According to r²SCAN, Sc5Cu (space group C2/m) has a Sc–Cu nearest-neighbor distance of 2.73 Å and a nearest-neighbour Sc–Sc distance of 3.05 Å.

At the r²SCAN level, CeIr2B2 (space group Fddd, no. 70) shows an Ir–B nearest-neighbor distance of 2.08 Å and a Ce–B nearest-neighbor distance of 3.02 Å.

According to r²SCAN, CsNpTaO6 (space group Imma, no. 74) has a Ta–O nearest-neighbor distance of 1.95 Å, a Np–O nearest-neighbor distance of 2.04 Å and a Cs–O nearest-neighbor distance of 3.32 Å.

At the r2SCAN+rVV10 level, Tl2CaUTe4 (space group P2/m, no. 10) shows a U–Te nearest-neighbor distance of 3.04 Å, a Ca–Te nearest-neighbor distance of 3.16 Å and a Tl–Te nearest-neighbor distance of 3.38 Å.

At the r2SCAN+rVV10 level, CsUPo2 (space group P63/mmc) shows a U–Po nearest-neighbor distance of 3.28 Å and a Cs–Po nearest-neighbor distance of 3.85 Å.

At the r²SCAN level, Hf2IrCu (space group P2_1/m, no. 11) shows a Hf–Ir nearest-neighbor distance of 2.70 Å and a Hf–Cu nearest-neighbor distance of 2.73 Å.

According to r²SCAN, Ti6GeC3 (space group P2_1/m, no. 11) has a Ti–C nearest-neighbor distance of 2.06 Å and a Ti–Ge nearest-neighbor distance of 2.67 Å.

At the r²SCAN level, Ca2MgPd4Si3 (space group P-4m2, no. 115) shows a Pd–Si nearest-neighbor distance of 2.38 Å, a Mg–Pd nearest-neighbor distance of 2.56 Å and a Ca–Pd nearest-neighbor distance of 3.19 Å.

At the r2SCAN+rVV10 level, RbNaCdCl4 (space group P21/m) shows a Cd–Cl nearest-neighbor distance of 2.43 Å, a Na–Cl nearest-neighbor distance of 2.74 Å and a Rb–Cl nearest-neighbor distance of 3.14 Å.

At the r²SCAN level, Ca7ZrN6 (space group Ibam) shows a Zr–N nearest-neighbor distance of 2.07 Å and a Ca–N nearest-neighbor distance of 2.35 Å.

According to r2SCAN+rVV10, Sr(OH)Cl·2H2O (space group P4/nmm, no. 129) has an O–H nearest-neighbor distance of 0.96 Å, a Sr–O nearest-neighbor distance of 2.62 Å and a Sr–Cl nearest-neighbor distance of 2.98 Å.

According to r2SCAN+U, LiIn2PuI6 (space group R3) has a Li–I nearest-neighbor distance of 2.97 Å, a Pu–I nearest-neighbor distance of 3.09 Å and an In–I nearest-neighbor distance of 3.45 Å.

According to r2SCAN+rVV10, C13H10N4S (space group C2/c, no. 15) has a C–H nearest-neighbor distance of 1.08 Å, a nearest-neighbour N–N distance of 1.31 Å, a C–N nearest-neighbor distance of 1.37 Å, a nearest-neighbour C–C distance of 1.39 Å and a C–S nearest-neighbor distance of 1.69 Å.

According to r2SCAN+rVV10, C12H10Cl2N2 (space group P2_1/c, no. 14) has a C–H nearest-neighbor distance of 1.08 Å, a C–N nearest-neighbor distance of 1.33 Å and a C–Cl nearest-neighbor distance of 1.83 Å.

According to r2SCAN+rVV10, SrHfSb2 (space group R3m, no. 160) has a Hf–Sb nearest-neighbor distance of 2.92 Å and a Sr–Sb nearest-neighbor distance of 3.28 Å.

According to r²SCAN, CaCu8Sn3 (space group P3m1, no. 156) has a nearest-neighbour Cu–Cu distance of 2.50 Å, a Cu–Sn nearest-neighbor distance of 2.91 Å and a Ca–Cu nearest-neighbor distance of 2.99 Å.